Computed values

Formula & Symmetry & System & Method & Remark & Result \\
\hline
Ga₇AlAs₈ & F-43m, no. 216 & n-type carriers & PBEsol on HSE06 bands & - & drift mobility at room temperature 8700 cm2/V·s; density-of-states-weighted mobility at room temperature 170 cm2/V·s; diffusion constant at room temperature 220 cm²/s; transport lifetime τtr at room temperature 390 fs; acoustic-mode share of the electrical resistance to the nearest 5 per cent 10; conductivity effective mass at room temperature 0.079 m_0 \\
alphaII-VO(PO₄) & - & vanadium monovacancy, optimal growth conditions for forming the defect & r2SCAN+rVV10 with HSE06 band edges & further charges may be stable & E_f(q = -5, EF = E_VBM) 19.35 eV \\
CsNa₄H₅ & C2/m, no. 12 & - & SOGGA & - & ⟨ε∞⟩ 3.302; n∞ (orientational average) 1.817 \\
NiZnAl₄ & I4₁/amd, no. 141 & - & r²SCAN & - & absorption cross section per unit volume of a small sphere in water from 400 to 700 nm 10 μm²/μm³; absorption cross section per unit volume of a small sphere in water from 700 to 1350 nm 8.6 μm²/μm³ \\
TaNbCSe₂ & - & two-dimensional (2D) nanosheet & LDA & doubtful & density of states N(E) averaged over approximately EF ± 0.2 eV 0.236 states/eV per atom \\
Ba₂Au₃Sn₄Sb & P-4m2, no. 115 & - & r²SCAN & - & barium 5p occupation number per atom 6.0; normalized first moment of the occupied Ba 5p projected density of states about EF -14.10 eV; gold 5d occupation number per atom 9.7; normalized first moment of the occupied Au 5d projected density of states about EF -4.85 eV; tin 5s occupation number per atom 1.7; normalized first moment of the occupied Sn 5s projected density of states about EF -7.27 eV \\
UPu₂N₄ & Pbam, no. 55 & - & r²SCAN & - & ħω_p 0.98 eV; rms band velocity at the Fermi level 0.80 ×10⁵ m/s; electrical resistivity times electron MFP 43.4 ×10⁻¹⁶ Ω m²; minimum plasma energy ħω_p 0.70 eV; max. plasma freq. 1.15 eV; electrical resistivity times electron mean free path (ρ·λ) for transport along the best axis 31.7 ×10⁻¹⁶ Ω m² \\
AgAuP₄ & Cmmm, no. 65 & - & r²SCAN & - & Ag 4d PDOS at EF (states/eV/Ag atom) 0.083; Au 5d PDOS at EF (states/eV/Au atom) 0.077; P 3p PDOS at EF (states/eV/P atom) 0.23 \\
NaCuGa₂Se₄ & I-4, no. 82 & - & r2SCAN + SOC & - & valence-band ΔSO 0.13 eV; SOC-induced valence-band spin splitting 19 meV; k-linear spin-splitting coefficient of the valence band 0.21 eV Å; SOC-induced conduction-band spin splitting 0.00 meV; conduction-band spin-splitting coefficient α 0.07 eV Å \\
La₂Pt₄GeP₃ & P-4m2, no. 115 & - & r²SCAN & - & magnitude of the Ge quadrupole coupling constant 43.6 MHz; highest Ge NQR frequency 7.26 MHz \\
R-3m Y2C(0001) on P63/mmc BaAgSb(0001) & - & - & r2SCAN+rVV10 & - & shortest nearest-neighbor distance across the interface 4.02 Å; interface dipole barrier 2.43 eV \\
InAl₃P₂As₂ & Pmm2, no. 25 & - & evGW@r2SCAN & - & calculated energy gap 2.11 eV \\